| Formula | Symmetry | Functional | Result |
|---|---|---|---|
| MgGa2SeSTe2 | P1 | GGA-PBEsol | conventional cell volume (7 atoms) 191.5 Å³ |
| β-RuP4 | P-1 | vdW-DF-cx | cell volume V (Z = 3) 232.2 Å³ |